Simulation summary

Compound, Space group, System, Functional, Remark, Result
MnRhZn2, "I4/mmm, #139", -, r2SCAN, -, bare intraband plasma frequency ħω_p 6.27 eV; lowest unscreened intraband plasma energy over electric-field directions 5.81 eV; first (lowest) plasmon energy 14.56 eV; solar absorptivity of the opaque material 41 %; light transmittance τv of a 10 nm layer 20 %; spectral width of the hyperbolic regime 0.00 eV
AgSn4Se5, I4/m, -, r2SCAN+rVV10, -, compression modulus 60 GPa
In5Ga2Sb7, "I-4m2, #119", -, LDA, doubtful: it includes the strain energy of another functional's geometry, formation energy per atom -0.07 eV per atom
Ba2PuO3, "Cmc2_1, #36", -, r2SCAN, -, hole effective mass along [001] 16 mₑ
TlClO4, "Pnma, #62", -, r2SCAN, -, electron occupation of the 2p subshell per oxygen atom 4.7; band center ε_2p − E_VBM of occupied O states -2.86 eV
Ta3Ru2, P4/mmm, -, r2SCAN, -, mean atoms-in-molecules (AIM) basin volume for Ta 14.7 Å³; mean atoms-in-molecules (AIM) basin volume for Ru 18.4 Å³
BaSrTe2, "R-3m, #166", T = 600 K, r2SCAN+rVV10, -, third-order anharmonic force in classically sampled thermal configurations as a percent of the harmonic force 29; Γ_4ph as a percentage of Γ_total for heat-carrying phonons 24; percentage of lattice thermal conductivity from wave-like tunnelling 4
In2Al2P3Sb, "R3m, #160", -, mBEEF, -, V/N 25.1 Å³/atom
YMnO4, "I4_1/amd, #141", -, r2SCAN+U, -, antiferromagnetic ordering temperature 15 K; mean-field ordering temperature 23 K; TCW -27 K; magnon bandwidth 6.6 meV; maximum magnon propagation speed 2.5 km s⁻¹; minimum magnon velocity v_min 1.4 km s⁻¹
Ca2Pd4Ga3, "Cmce, #64", -, r2SCAN, -, Fermi-level DOS projected onto Ca 3d orbitals (per eV per Ca atom) 0.28; Fermi-level DOS projected onto Pd 4d orbitals (per eV per Pd atom) 0.19; Fermi-level DOS projected onto Ga 4s orbitals (per eV per Ga atom) 0.069; Fermi-level DOS projected onto Ga 4p orbitals (per eV per Ga atom) 0.47
Sc6Sb5Te, C2/m, -, r2SCAN, -, formation energy per atom -1.19 eV per atom
Cs2HoYSe4, "P2/m, #10", -, r2SCAN+rVV10, -, "a-axis hole mass mh,a 0.52 mₑ; hole mass along the b-axis 0.53 mₑ; hole effective mass perpendicular to the ab plane 3.8 mₑ"
In7GaO12, C2/c, -, r2SCAN, -, mean CLTE (100 K) 2.4 ppm/K; mean CLTE (200 K) 5.5 ppm/K; mean CLTE (300 K) 7.0 ppm/K; mean CLTE (400 K) 7.8 ppm/K; mean CLTE (500 K) 8.2 ppm/K; mean CLTE (700 K) 8.6 ppm/K
TaNbW2, "Pmmm, #47", -, PBEsol, without LO-TO splitting, highest Γ-point phonon frequency 255 cm-1
Ir2Cu3Zn3, "Pmmm, #47", -, r2SCAN, -, V/N 12.9 Å³/atom
Mn3Ti(PO4)4, "Pm, #6", -, HSE06, -, calculated lowest direct bandgap 1.61 eV
WRu2Al (110) surface, "Fm-3m, #225", 4.3 Å thick, BLYP, -, D(E) averaged from about 0.2 eV below to about 0.2 eV above EF 0.538 states/eV per atom
Na2AuSb, "Cmcm, #63", carbon at the antimony position, HSE06, further charges may be stable, (+/0) defect level above the top of the valence band 0.15 eV; (+/0) defect level below the bottom of the conduction band 0.51 eV
SrGeF4, "P4/nmm, #129", -, r2SCAN+rVV10, -, average net Bader charge per Sr atom 1.74 e; average net Bader charge per Ge atom 1.51 e; average net Bader charge per F atom -0.81 e
Sc4AuIn3, P4/mmm, -, PET-MAD-S 1.6 (machine-learned potential), -, formation energy per atom -0.59 eV per atom
Ca3Zn2Ge2, "C2/m, #12", -, r2SCAN, "metallic, and in good metals electrons carry most of the heat", B/G 1.51; speed of sound (longitudinal) 4.70 km s⁻¹; transverse sound velocity 2.79 km s⁻¹; average speed of sound 3.09 km s⁻¹; Debye temperature (ΘD) 322 K; minimum lattice thermal conductivity κ_min 0.70 W/m-K
2H-SiC, -, carbon interstitial, HSE06, -, (2+/+) defect level above the top of the valence band 0.77 eV; (2+/+) defect level below the bottom of the conduction band 2.39 eV; (+/0) defect level above the top of the valence band 1.43 eV; (+/0) defect level below the bottom of the conduction band 1.73 eV; (0/-) defect level above the top of the valence band 2.60 eV; (0/-) defect level below the bottom of the conduction band 0.56 eV
GdMnO3, Pnma, -, LDA, -, spin moment at the Gd site 6.73 μ_B; spin moment at the Mn site 2.60 μ_B
hexagonal SmPO4, -, -, r2SCAN, signs depend on the cell's orientation, piezoelectric constant e14 0.04 C/m²
Cd2SnGeP4, "I-4, #82", antimony at the tin position, r2SCAN with HSE06 band edges, -, N_unpaired (q = +1) 0.00; N_unpaired (q = 0) 1
Mg4VO5, "R-3m, #166", temperature: 300, Boltzmann equation in r2SCAN+U, -, "average phonon linewidth-to-frequency ratio at 300 K from the Boltzmann transport equation with r2SCAN+U 0.73 %; coherence fraction κC/κL at 300 K (r2SCAN+U, BTE) 6.37 %"
HgAl2Te4, I-4, -, r2SCAN, -, NLO coefficient d_powder 64.2 pm/V; largest second-harmonic generation d coefficient for all-parallel polarisations 87.7 pm/V; Miller δ 0.166 pm/V
Y2Au3Al5, Ibam, -, r2SCAN, -, calculated band gap 0.00 eV
PtP2O7, "P2_1/c, #14", T = 600 K, r2SCAN, -, intragranular κ_lat along the a axis (grain size 100 nm) 2.3 W/m-K; lattice thermal conductivity along the b axis within a single 100 nm grain 2.4 W/m-K; intragranular κ_lat along the c axis (grain size 100 nm) 3.1 W/m-K
glassy 52.9ZrO2-19.1Al2O3-16.9Nb2O5-11Y2O3 (mol%), -, -, r2SCAN+rVV10, a learned potential made the glass, harmonic specific heat at 500 K 0.608 kJ/(kg K); harmonic specific heat at 600 K 0.630 kJ/(kg K)
Sr3YRhO6, "R-3c, #167", T = 600 K, r2SCAN, -, lattice thermal conductivity 3.1 W/m-K; isotopically pure κph 3.1 W/m-K; lattice contribution to the thermal conductivity with 100 nm grains 2.7 W/m-K; lattice thermal diffusivity 1.1 mm²/s; isochoric volumetric heat capacity 2.77 MJ/(m³ K); heat-capacity-weighted relative anharmonic linewidth (% of phonon frequency) 3.7
Bi2Sb, "R-3m, #166", -, r2SCAN+rVV10, -, V/N 34.9 Å³/atom